Calculated properties

Within PBEsol, strontium scandate in Fd-3m is found to have a unit cell volume of 779.5 Å³ and a number of atoms in the cell of 56.